DFT results

With PBEsol+DMFT, we obtain for ReCo2Si (rhenium cobalt silicide) (Fm-3m, cubic) (in the MnCo2Si lattice) an electronic heat capacity coefficient of 17.168 mJ/(mol K²).
Calculations on Ta2WVS8 (Pmm2) with PBEsol+DMFT yield an electronic heat capacity coefficient of 29.45 mJ/(mol K²).
As measured, CoB (Pnma) has a Sommerfeld coefficient of 0.66 mJ/(mol K²). Calculations on CoB (cobalt boride) (I4_1/amd, tetragonal) with PBEsol+DMFT yield an electronic heat capacity coefficient of 4.258 mJ/(mol K²).
With PBEsol+DMFT, we obtain for TiCo2Sn intermetallic (P4/mmm, tetragonal) (-0.5% biaxial strain parallel to (001)) an electronic heat capacity coefficient of 24.112 mJ/(mol K²).
With PBEsol+DMFT, we obtain for the (100) surface plane of TiPt7 intermetallic (I4/mmm, tetragonal) (5.8 Å thick) an electronic heat capacity coefficient of 20.976 mJ/(mol K²).
With PBEsol+DMFT, we obtain for NiGaP (F-43m) an electronic heat capacity coefficient of 2.268 mJ/(mol K²).
In experiments on unstrained NbC (Fm-3m), the Sommerfeld coefficient is 2.84 mJ/(mol K²) (nearly stoichiometric composition). Calculations on NbC (niobium carbide) (Cmcm, orthorhombic) (in the NbB lattice) with PBEsol+DMFT yield an electronic heat capacity coefficient of 2.706 mJ/(mol K²).
Calculations on Ta2WMoP4 (tantalum tungsten molybdenum phosphide) (Amm2, orthorhombic) with PBEsol+DMFT yield an electronic heat capacity coefficient of 7.416 mJ/(mol K²).
Calculations on Fe4SeS5 (C2, monoclinic) with PBEsol+DMFT yield an electronic heat capacity coefficient of 9.92 mJ/(mol K²).
Calculations on hexagonal Co3N with PBEsol+DMFT yield an electronic heat capacity coefficient of 44.84 mJ/(mol K²).
Calculations on C16H24Br4CuN2 (C2, monoclinic) with PBEsol+DMFT (remark: doubtful: the run may have ended in a false, metastable or unconverged electronic or spin state) yield an electronic heat capacity coefficient of 39.67 mJ/(mol K²).
Calculations on Ni5AlSe2 (nickel aluminum selenide) (I4/mmm, tetragonal) (+2.25% biaxial strain parallel to (001)) with PBEsol+DMFT yield an electronic heat capacity coefficient of 14.280 mJ/(mol K²).
With PBEsol+DMFT, we obtain for HfTiZnIn intermetallic (P4mm, tetragonal) (+2.4% biaxial strain parallel to (001)) an electronic heat capacity coefficient of 12.508 mJ/(mol K²).
With PBEsol+DMFT, we obtain for CuPtI6 (C2/m) an electronic heat capacity coefficient of 12.256 mJ/(mol K²).
Calculations on D019 Fe3Ge (P63/mmc) (-3.6% biaxial strain in the (0001) plane) with PBEsol+DMFT yield an electronic heat capacity coefficient of 75.28 mJ/(mol K²).
Calculations on TiTe3 (titanium telluride) (P4/mmm, tetragonal) (+2% biaxial strain parallel to (110)) with PBEsol+DMFT yield an electronic heat capacity coefficient of 83.72 mJ/(mol K²).
With PBEsol+DMFT, we obtain for Ta4ZrVN6 (P-6) (on the lattice of Ta4NbVN6) an electronic heat capacity coefficient of 5.51 mJ/(mol K²).
Calculations on the (010) surface plane of CoFe2Se4 (cobalt iron selenide) (C2/m, monoclinic) (6.9 Å thick) with PBEsol+DMFT yield an electronic heat capacity coefficient of 48.720 mJ/(mol K²).
With PBEsol+DMFT, we obtain for TaRhCoCu intermetallic (F-43m, cubic) an electronic heat capacity coefficient of 3.544 mJ/(mol K²).
With PBEsol+DMFT, we obtain for MgLaNi2Sb2 (magnesium lanthanum nickel antimonide) (P-3m1, trigonal) an electronic heat capacity coefficient of 8.112 mJ/(mol K²).
With PBEsol+DMFT, we obtain for RuCoCuAl (P4mm) (+3% shear strain between [001] and [110]) an electronic heat capacity coefficient of 19.116 mJ/(mol K²).
Calculations on VMnIrRh (Pmmm) (+3% biaxial strain in the (001) plane) with PBEsol+DMFT yield an electronic heat capacity coefficient of 34.720 mJ/(mol K²).
With PBEsol+DMFT, we obtain for CrRu2 intermetallic (P6_3/mmc, hexagonal) an electronic heat capacity coefficient of 5.283 mJ/(mol K²).
Calculations on TiIrSi (titanium iridium silicide) (P-62m, hexagonal) with PBEsol+DMFT yield an electronic heat capacity coefficient of 6.204 mJ/(mol K²).